Calculated properties

CsTaO3 (space group P4mm) by r2SCAN => cell volume V 90.35 Å³, number of formula units Z 1
Li3CrPu2S6 (space group C2/m) by r2SCAN => cell volume V 475.4 Å³, number of formula units Z 2, volume per atom 19.81 Å³
Heusler Rh2CuSn (space group Fm-3m) by PET-MAD (a learned potential that was trained on r²SCAN), at its own relaxed structure and not DFT's => cell volume V 233.3 Å³, number of formula units Z 4
GdRuO3 perovskite by HSE06 => cell volume V (Z = 4) 233.4 Å³
KTlCu2Cl4 (space group I222) by PET-OMat-S (machine-learned potential) => cell volume V 459.3 Å³, number of atoms in the cell 16
Ba3Lu2O6 (space group I4/mmm) by r2SCAN => cell volume V 395.8 Å³, number of atoms in the cell 22
Rb2TiTeO6 (space group Fm-3m) by r2SCAN => cell volume V 498.4 Å³, number of atoms in the cell 40, volume per atom 12.46 Å³
W2Al3 (space group Fmmm) by PBE => cell volume V (20 atoms) 312.5 Å³, volume per atom 15.63 Å³
UNiSi2 (space group Cmcm) by r2SCAN => cell volume V (Z = 4) 262.4 Å³
Cs2PdNiH6 (space group P-3m1) by r2SCAN => cell volume V (10 atoms) 167.6 Å³
GeSe2 (space group Fdd2) by PBEsol => cell volume V 2066 Å³, number of atoms in the cell 72
Pb2(VO)3(SeO3)5 (space group Pnma) by PBE0 => cell volume V (Z = 4) 1692 Å³, volume per atom 15.11 Å³
Ni3AgAl4 (space group Im-3m) by LDA => cell volume V 198.8 Å³, number of atoms in the cell 16, volume per atom 12.43 Å³
MgZnSc4O8 (space group F-43m) by PBEsol => cell volume V 663.3 Å³, number of formula units Z 4
Mg7Cd24BeTe32 (space group Fmm2) by HSEsol => cell volume V 8535 Å³, number of atoms in the cell 256
La5Ge3 (space group P63/mcm) by r²SCAN+rVV10 => cell volume V 483.5 Å³, number of formula units Z 2
Mg8Zn8Si16SbAs31 (space group P1) by r²SCANh => cell volume V 1441 Å³, number of formula units Z 1, volume per atom 22.52 Å³
Al4Se3Po2 (space group C2/m) by r²SCAN-L => cell volume V 428.7 Å³, number of formula units Z 2, volume per atom 23.82 Å³
SrAu2O2 (space group I41/amd) by r2SCAN => cell volume V 350.6 Å³, number of formula units Z 4
Ag3F8 (space group P2_1/c) by r2SCAN => cell volume V (22 atoms) 299.0 Å³
ordered Hf0.75Ti0.25N (space group Pm-3m) by PBE => cell volume V (8 atoms) 90.67 Å³
BaGa(BO3)F2 (space group P63/m) by r2SCAN => cell volume V (16 atoms) 198.7 Å³, volume per atom 12.42 Å³
Zn2PbSeS3 (space group Cm) by PBE0 => cell volume V (Z = 2) 337.5 Å³
Ba4Zn3Fe2Si3O16 (space group P2_1) by r2SCAN => cell volume V 840.0 Å³, number of atoms in the cell 56, volume per atom 15.00 Å³
BaVRuH6 (space group Fdd2) by r2SCAN => cell volume V (Z = 8) 865.4 Å³, volume per atom 12.02 Å³
MnAs2O4 (space group P4_2/mbc) by r2SCAN => cell volume V (Z = 4) 421.4 Å³
La6InSe8 (space group Fm-3m) by PET-OMat-S (machine-learned potential) => cell volume V (60 atoms) 1813 Å³
Ga2AlSb3 (space group Imm2) by PET-OMat-S (machine-learned potential) => cell volume V (Z = 2) 361.1 Å³, volume per atom 30.09 Å³
BeZn3Te4 (space group P-43m) by TM => cell volume V 210.0 Å³, number of formula units Z 1, volume per atom 26.24 Å³
1T-HfSe2 (space group P-3m1) by PET-OMat-S+D3(BJ) (machine-learned potential) => cell volume V (Z = 1) 72.81 Å³
ordered Ge0.25Si0.75 (space group Cmcm) by LDA => cell volume V 325.2 Å³, number of atoms in the cell 16, volume per atom 20.32 Å³
RbCdYBr5Cl (space group P1) by MACE-MPA-0 (machine-learned potential) => cell volume V 359.2 Å³, number of formula units Z 1, volume per atom 39.91 Å³